First-principles data

Q: What does DFT (r2SCAN) give for LaIr6Sn4 [P-6m2, no. 187]?
A: The interband ε2 (3 eV) is 13 and the interband ε2 (5 eV) is 9.6.

Q: What does r2SCAN+rVV10 give for Sr2Au2BiP [P-6m2, no. 187]?
A: The interband ε2 (0.5 eV) is 1.8, the interband ε2 (0.75 eV) is 6.6, the interband ε2 (1 eV) is 7.0, the interband ε2 (1.25 eV) is 13, the interband ε2 (1.5 eV) is 7.0 and the interband ε2 (2 eV) is 17.